Simulation summary

formula  functional  remark  result
Yb on InGaAs2(110)  r2SCAN with HSE06 band edges  this method failed a lab check: a barrier's change between two contacts on one III–V crystal; this method failed a lab check: a barrier's change between two nitrides or other such compounds on Si or Ge  Schottky barrier height for electrons 0.03 eV; Schottky barrier height for holes 0.49 eV
P63/m Nb3S4(11-20) on I4/mcm CsN3(100)  r2SCAN+rVV10 with HSE06 band edges  this method failed a lab check: a barrier's change between two metals on one substrate  Schottky barrier height for electrons 3.36 eV; Schottky barrier height for holes 2.04 eV
HfNi2Si2/In2AsP(001) interface  r2SCAN with HSE06 band edges  this method failed its lab check  Schottky barrier height for electrons 0.12 eV; Schottky barrier height for holes 0.63 eV
LaMg2(111)/Sr2Si(100) contact  r2SCAN+rVV10 with HSE06 band edges  this method failed a lab check: a barrier's change between two metals on one substrate  Schottky barrier height for electrons 0.03 eV; Schottky barrier height for holes 0.76 eV
Sr(10-11)/Mg3P2(110) contact  r2SCAN+rVV10 with HSE06 band edges  this method failed a lab check: a barrier's change between two metals on one substrate  Schottky barrier height for electrons 0.43 eV; Schottky barrier height for holes 1.80 eV
4H-SiC/a-DyTaO4 interface  r2SCAN with hybrid band edges  a learned potential made the glass; this method failed a lab check: barrier for electrons; 4f levels left out  conduction-band offset (insulator minus the semiconductor) 0.363 eV
TiSe/6H-SiC(0001) interface  r2SCAN with HSE06 band edges  this method failed its lab check  Schottky barrier height for electrons 0.22 eV; Schottky barrier height for holes 2.69 eV
Rh(111)/AlInAs2(100) [zincblende (110)] contact, lattice match 4  r2SCAN+rVV10 with HSE06 band edges  this method failed a lab check: a barrier's change between two metals on one substrate  Schottky barrier height for electrons 0.328 eV; Schottky barrier height for holes 1.07 eV